DFT results

ordered Cd0.125Zn0.875Se [F-43m], Se self-interstitial, growth conditions giving the lowest defect formation energy
functional: r²SCAN with HSE06 band edges
ΔHf (EF = E_VBM + Eg/2): 2.12 eV

C16H18O8Zn [C2]
functional: r²SCAN+rVV10
me*: 9.10 mₑ

amorphous ZnO–In2O3–GeO2–SnO2 (65.9 mol% ZnO, 13.6 mol% In2O3, 13.6 mol% GeO2, 6.8 mol% SnO2)
functional: r²SCAN with HSE06's shift
remark: a learned potential made the glass
n at 633 nm: 2.056

C28H22Cl2N2 [P-1]
functional: r²SCAN+rVV10
mean atoms-in-molecules (AIM) charge on C: 0.05 e
mean atoms-in-molecules (AIM) charge on H: 0.13 e
mean atoms-in-molecules (AIM) charge on N: -1.38 e
mean atoms-in-molecules (AIM) charge on Cl: -0.77 e

RbCr(PO4)2 [P-3]
functional: r²SCAN+U
magnetic moment at the Cr site: 1.57 μB

Sr2Fe(BO3)2 [C2/m]
functional: r²SCAN+U
EFG Vzz (Sr): 4.32 ×10²¹ V/m²
asymmetry parameter of the electric field gradient at Sr: 0.28
Sr quadrupolar coupling magnitude: 31.8 MHz
highest-frequency Sr NQR line: 5.27 MHz
EFG Vzz (Fe): 16.6 ×10²¹ V/m²
asymmetry parameter of the electric field gradient at Fe: 0.42

TiVAl6 [P4/mmm]
functional: r2SCAN
DOS(EF): 0.43 per eV per atom

Mn2Rh9Ir [P4/mmm]
functional: r2SCAN
magnetic moment per atom: 0.00 μ_B/atom

AuPS4 [P-1]
functional: HSE06 + spin-orbit coupling
Seebeck coefficient along the maximum-conductivity direction at zero doping and T = 900 K: -424 μV/K
S (undoped, second-best conducting axis, 900 K): -164 μV/K
900 K undoped thermopower along the axis of third-highest σ: 784 μV/K

RbYO2 [R-3m], C incorporated on the O sublattice
functional: r²SCAN with HSE06 band edges
remark: further charges may be stable
number of unpaired electrons (q = +4): 0.00
number of unpaired electrons (q = 0): 2
number of unpaired electrons (q = -1): 1
number of unpaired electrons (q = -2): 0.00

NaGd3Ti2Sb2O14 [C2/m]
functional: r²SCAN shifted to the HSE06 gap
photon energy at which the direct absorption coefficient reaches 1 μm⁻¹: 4.66 eV
calculated onset energy in excess of the band gap Eg: 0.54 eV
photon energy at which the direct absorption coefficient reaches 10 μm⁻¹: 5.07 eV
absorption coefficient at 589 nm from direct transitions: 0.00 per μm
ideal solar cell efficiency for a 0.5 μm thick absorber with direct absorption only: 0.0 %

Ga7Al5 [C2/m]
functional: r2SCAN
free-carrier plasma frequency: 10.18 eV
r.m.s. Fermi speed: 13.3 ×10⁵ m/s
bulk resistivity × electron mean free path: 6.69 ×10⁻¹⁶ Ω m²
lowest plasma frequency ωp: 9.88 eV
largest principal value of ωp: 10.70 eV
product of resistivity and electron mean free path along the most favourable axis: 6.17 ×10⁻¹⁶ Ω m²

Tl8RuP7O16F16 [Amm2]
functional: r²SCAN+rVV10
largest local moment: 1.25 μB
μ_0M_s: 0.04 T

Ca3Tm2UN6 [C2/m]
functional: r2SCAN
me* (⊥ ab): 3.3 mₑ
effective electron mass in the b direction: 3.8 mₑ
electron effective mass along the a axis: 7.8 mₑ

LaSbOSe2 [P4/nmm]
functional: r²SCAN+rVV10
La 5d partial density of states at the Fermi level per eV per La atom: 0.00
La 4f partial density of states at the Fermi level per eV per La atom: 0.00
Sb 5s partial density of states at the Fermi level per eV per Sb atom: 0.002
Sb 5p partial density of states at the Fermi level per eV per Sb atom: 0.012
O 2p partial density of states at the Fermi level per eV per O atom: 0.00
Se 4p partial density of states at the Fermi level per eV per Se atom: 0.003

ordered Hf0.5Zr0.5C [P-6m2]
functional: PBEsol
V/N: 12.5 Å³ per atom